First-principles data

Q: What does r²SCAN+rVV10 give for PdK<sub>2</sub>Br<sub>5</sub> (space group I4mm, #107)?
A: The electron effective mass is 0.75 mₑ.

Task: estimate the LAK result for Ta2Nb3VN6 (space group P-6m2).
Answer: ΔH<sub>f</sub> -1.11 eV atom⁻¹

Task: estimate the PET-MAD-S 1.6 (machine-learned potential) result for Ni<sub>2</sub>Co<sub>2</sub>PtSi<sub>10</sub> (space group R3m, #160) (3 GPa).
Answer: volume 13.1 Å^3/atom

Q: What does r2SCAN give for GaAgCl<sub>3</sub>Br (space group P1, #1)?
A: The lowest optical-branch frequency at the BZ center (negative for an imaginary mode) is 26.69 cm-1.

Task: estimate the HSE06 result for Ti<sub>3</sub>WN<sub>4</sub> (space group P3m1, #156).
Answer: lowest optical-branch frequency at the BZ center (negative for an imaginary mode) 65.27 cm-1

Q: What does r²SCAN with spin–orbit coupling give for Hg<sub>2</sub>MgTe<sub>3</sub> (space group Cc, #9) (remark: The undoped crystal's own electrons and holes change the coefficient by 10 μV/K or more up to 10¹⁸ per cm³ at 600 K and up to 10¹⁹ at 900 K, and the second set's often at heavier doping and lower temperature too. Those values, of which some even have their sign reversed, hang on the gap, and on giving electrons and holes the same relaxation time. r2SCAN usually makes a gap too narrow. HSE06 gives these bands a gap of 0.77 eV)?
A: The S<sub>undoped</sub>(300 K) is -594 μV K⁻¹, the S<sub>undoped</sub>(600 K) is -286 μV K⁻¹ and the S<sub>undoped</sub>(900 K) is -188 μV K⁻¹.

Q: What does r2SCAN give for Zr<sub>2</sub>BS MAX phase?
A: The density is 5.65 g/cm^3, the E<sub>hull</sub> (compound itself excluded from the hull) is -51 meV atom⁻¹, the E<sub>coh</sub> per atom is 6.50 eV atom⁻¹ and the total DOS at the Fermi energy is 0.39 per eV per atom.

Task: estimate the r2SCAN result for InYTeO<sub>6</sub> (space group P-31c, #163).
Answer: phonon free energy at 50 K 69 meV atom⁻¹, phonon free energy at 100 K 67 meV atom⁻¹, phonon free energy at 200 K 58 meV atom⁻¹, phonon free energy at 298 K 43 meV atom⁻¹, phonon free energy at 600 K -41 meV atom⁻¹ and phonon free energy at 1000 K -208 meV atom⁻¹

Q: What does LDA give for AuIrMnV (space group Pmmm, #47) (remark: doubtful)?
A: The θ<sub>D</sub>^el is 419.9 K.

Q: What does r2SCAN give for Y<sub>2</sub>Cr<sub>3</sub>O<sub>12</sub> (yttrium chromate(VI)) (space group Fddd, #70)?
A: The energy separation ΔE to the next valence band is 0.00 eV.

Task: estimate the r2SCAN result for RhSrPF (space group P4/nmm, #129).
Answer: number of 4d electrons per rhodium atom in filled states 8.3, barycentre of the filled part of the Rh 4d band referenced to the Fermi energy -3.81 eV, number of 3p electrons per phosphorus atom in filled states 3.8, barycentre of the filled part of the P 3p band referenced to the Fermi energy -4.51 eV, number of 2p electrons per fluorine atom in filled states 5.8 and barycentre of the filled part of the F 2p band referenced to the Fermi energy -6.92 eV

Task: estimate the r²SCAN+rVV10 result for C14H28N2O4 (space group P-1).
Answer: energy above the ground-state hull 91 meV atom⁻¹, E<sub>coh</sub> per atom 4.38 eV atom⁻¹ and density 1.26 g/cm^3

Task: estimate the r²SCAN+rVV10 result for NbNaKBr<sub>6</sub> (space group P-31c, #163).
Answer: avg. Bader vol. (K) 21.9 Å3, avg. Bader vol. (Na) 9.5 Å3, avg. Bader vol. (Nb) 13.4 Å3 and avg. Bader vol. (Br) 41.2 Å3

Q: What does r²SCAN+rVV10 give for Cr(110) in contact with NaTaO<sub>3</sub>(001) (orthorhombic perovskite structure) (remark: this method failed a lab check: a work of adhesion's change between two substrates)?
A: The interfacial cleavage energy is 1.88 J/m², the work of adhesion (limited to the metal's work of cohesion) is 1.88 J/m² and the Young's contact angle is 114 degrees.

Task: estimate the r²SCAN with spin–orbit coupling result for C<sub>13</sub>H<sub>14</sub>BrN<sub>3</sub>O<sub>2</sub> (space group P-1, #2).
Answer: hole-band spin splitting 0.00 meV, coefficient α of the SOC-induced valence-band spin splitting 0.00 eV Å, conduction-band spin splitting 0.00 meV and spin-splitting parameter α of the conduction band 0.00 eV Å

Task: estimate the HSE06 result for the (010) facet of CrY<sub>4</sub>OS<sub>6</sub> (space group Pmn2<sub>1</sub>, #31) (outermost layer 2 S, subsurface Y and YO, from the bulk band edges).
Answer: CBM depth below vacuum 3.38 eV

Task: estimate the r2SCAN result for Ga<sub>3</sub>Ti<sub>5</sub> (space group P6<sub>3</sub>/mcm, #193).
Answer: bulk modulus B<sub>0</sub> 126 GPa

Q: What does r2SCAN give for TlSnF7 (space group P21/c)?
A: The electron DOS mass m<sub>de</sub> is 0.42 mₑ, the electron effective density of states (Nc) at 300 K is 6.8e+18 cm^-3, the splitting between the lowest and second-lowest conduction bands is 1.19 eV, the hole density-of-states effective mass is 30 mₑ, the effective density of states for holes at T = 300 K is 4e+21 cm^-3 and the energy separation ΔE to the next valence band is 0.00 eV.

Q: What does BEEF-vdW give for Ru substituting for In in rock-salt InSe (space group Fm-3m) (1 in 16)?
A: The density of states N(E) averaged over approximately E<sub>F</sub> ± 0.4 eV is 0.425 states/eV per atom.

Task: estimate the r2SCAN result for Cu<sub>4</sub>Ca<sub>3</sub> (space group Cmcm, #63).
Answer: density of states at the Fermi level 0.54 per eV per atom

Q: What does r²SCAN with HSE06 band edges give for F<sub>O</sub> in Ba<sub>2</sub>AlNbO<sub>6</sub> (barium aluminum niobate) (space group Fm-3m, #225) (remark: further charges may be stable)?
A: The charge-state transition level (+/0) referenced to the VBM is 3.64 eV.

Task: estimate the r²SCAN+rVV10 result for Ra3PbS4 (space group Pmmm).
Answer: ΔH<sub>f</sub> -1.85 eV atom⁻¹

Task: estimate the PBEsol result for Ge7C3 (space group Imm2).
Answer: ΔH<sub>f</sub> 0.54 eV atom⁻¹

Q: What does r²SCAN+rVV10 give for TlNdSe2 (space group R-3m)?
A: The number of 6s electrons per thallium atom in filled states is 1.9, the band center ε_6s − E<sub>VBM</sub> of occupied Tl states is -4.82 eV, the number of 6p electrons per thallium atom in filled states is 0.9, the number of 5d electrons per neodymium atom in filled states is 1.8, the number of 4p electrons per selenium atom in filled states is 4.6 and the band center ε_4p − E<sub>VBM</sub> of occupied Se states is -2.48 eV.

Q: What does HSE06 give for Zn<sub>2</sub>BaK<sub>2</sub>S<sub>4</sub> (space group C2/m, #12)?
A: The calculated direct gap E<sub>g</sub>^dir is 3.17 eV and the calculated SOC-corrected band gap is 3.11 eV.

Task: estimate the r²SCAN+rVV10 result for C<sub>9</sub>H<sub>8</sub>S<sub>3</sub> (space group P2<sub>1</sub>2<sub>1</sub>2<sub>1</sub>, #19).
Answer: hole effective mass along the a axis 16 mₑ, hole effective mass along [001] 21 mₑ and effective mass of holes in the b direction 22 mₑ

Task: estimate the PBEsol result for Ge<sub>5</sub>Si<sub>3</sub> (space group Pm, #6) ((001) in-plane biaxial strain of +2.4%).
Answer: volume 22.4 Å^3/atom

Q: What does r2SCAN give for LaMg2TaN4 (space group Pmn21)?
A: The energy above the ground-state hull is 15 meV atom⁻¹, the E<sub>coh</sub> per atom is 5.67 eV atom⁻¹, the density is 5.87 g/cm^3 and the formation enthalpy with spin-orbit coupling is -1.360 eV atom⁻¹.

Q: What does HSE06 with r²SCAN's spin-orbit shift give for the InSe/GaS vdW heterojunction?
A: The calculated E<sub>g</sub>(GaS) is 3.30 eV and the calculated E<sub>g</sub>(InSe) is 2.39 eV.

Q: What does r2SCAN give for CdZnO2 (space group Cmc21)?
A: The volume is 12.9 Å^3/atom.

Task: estimate the r2SCAN result for Pd<sub>8</sub>SrP<sub>2</sub> (space group C2/m, #12).
Answer: elastic constant C<sub>46</sub> -8.5 GPa

Q: What does r2SCAN give for In<sub>4</sub>Pt<sub>4</sub>Y (space group P6<sub>3</sub>/mmc, #194)?
A: The plasma frequency ω<sub>p</sub> is 5.01 eV, the v<sub>F</sub>,rms is 7.22 ×10⁵ m/s, the λ × ρ<sub>0</sub> is 15.2 ×10⁻¹⁶ Ω m², the minimum plasma frequency is 2.40 eV, the ω<sub>p</sub>,max is 5.89 eV and the ρλ product along the best axis is 11.2 ×10⁻¹⁶ Ω m².